First-principles data

Formula & Symmetry & Theory & Result \\
\hline
CaSn(BO3)2 & R-3 & r2SCANh & cell volume V (hexagonal axes, 30 atoms) 328.2 Å³ \\
LaRhNiAl$_2$ & P4/nmm, #129 & MACE-MPA-0 (machine-learned potential) & cell volume V (Z = 2) 182.9 Å³; volume per atom 18.29 Å³ \\
C$_3$H$_3$N$_7$S$_3$ & P$\bar{1}$, #2 & PET-OMat-S+D3(BJ) (machine-learned potential) & cell volume V (Z = 2) 434.8 Å³ \\
Ga(NO2)(NO3)4 & C2 & r2SCAN+rVV10 & cell volume V 486.0 Å³; number of formula units Z 2; volume per atom 12.15 Å³ \\